Simulation summary

Formula  Space group  Functional  Result
RbCe(SO$_{4}$)$_{2}$·H$_{2}$O  P2$_{1}$/c  r²SCAN+U  unit cell volume 814.2 Å³; number of atoms in the cell 60
In$_{4}$AsSb$_{3}$  P3m1  PBE+D3(BJ)  unit cell volume 269.7 Å³; number of atoms in the cell 8
La$_{2}$Mn$_{2}$O$_{3}$Se$_{2}$  I4/mmm  DFT (PBE)  unit cell volume (18 atoms) 324.9 Å³
Ta$_{3}$Si$_{5}$Ge  C2  PET-OMat-S (machine-learned potential)  unit cell volume (18 atoms) 269.8 Å³; volume per atom 14.99 Å³
NaSi$_{2}$N$_{3}$  Cmc2$_{1}$  r2SCAN meta-GGA  unit cell volume (24 atoms) 253.0 Å³; volume per atom 10.54 Å³
YAgPb  P$\bar{6}$2m  DFT (PBE)  unit cell volume (Z = 3) 226.0 Å³
wurtzite gallium phosphide  -  r2SCAN meta-GGA  unit cell volume (Z = 2) 81.04 Å³
Al$_{2}$PAs  P$\bar{4}$m2  GFN1-xTB (tight binding)  unit cell volume (4 atoms) 85.79 Å³
boron monosulfide  R3m  SCAN+rVV10  unit cell volume (hexagonal axes, 12 atoms) 164.2 Å³; volume per atom 13.68 Å³
Mg$_{4}$Rh$_{3}$Ir  R$\bar{3}$m  BEEF-vdW  unit cell volume (hexagonal axes) 371.1 Å³; number of atoms in the cell 24
Ca2Co2BC  Imma  DFT (PBEsol)  unit cell volume 379.1 Å³; number of atoms in the cell 24; volume per atom 15.80 Å³
V4CN3  Pm-3m  GFN1-xTB (tight binding)  unit cell volume 67.44 Å³; number of atoms in the cell 8; volume per atom 8.430 Å³
Hf$_{6}$Pd$_{16}$Al$_{7}$  Fm$\bar{3}$m  r2SCAN meta-GGA  unit cell volume (116 atoms) 1844 Å³
KCuC$_{2}$  P4$_{2}$/mmc  HSE06 hybrid DFT  unit cell volume 189.0 Å³; number of formula units Z 2; volume per atom 23.63 Å³
Pt$_{2}$Zn$_{2}$Si  P$\bar{3}$m1  r²SCAN+SOC  unit cell volume (Z = 1) 77.77 Å³
double perovskite LiLa$_{2}$TaO$_{6}$  -  PET-MAD-S 1.6 (machine-learned potential)  unit cell volume (Z = 2) 255.7 Å³
SbTe$_{4}$  P4/mcc  DFT (PBEsol)  unit cell volume (Z = 2) 310.6 Å³; volume per atom 31.06 Å³
HgGeF6  R-3  DFT-LDA  unit cell volume (hexagonal axes, 24 atoms) 302.7 Å³; volume per atom 12.61 Å³
Ti$_{3}$ZnO  P6$_{3}$/mmc  DFT-LDA  unit cell volume (Z = 2) 129.1 Å³; volume per atom 12.91 Å³
PdNiGe  P4/nmm  SevenNet-0 (machine-learned potential)  unit cell volume (6 atoms) 83.29 Å³
Ag$_{8}$In$_{8}$Te$_{15}$Br  C2  HSEsol  unit cell volume (Z = 2) 2114 Å³
BaPt$_{2}$CuGa$_{4}$  R$\bar{3}$m  r2SCAN meta-GGA  unit cell volume (hexagonal axes) 462.0 Å³; number of atoms in the cell 24
HfSc$_{5}$Ru$_{8}$In$_{2}$  P2/m  r2SCAN meta-GGA  unit cell volume (Z = 1) 261.9 Å³
Ti4CuGa  I422  DFT (PBEsol)  unit cell volume (12 atoms) 186.7 Å³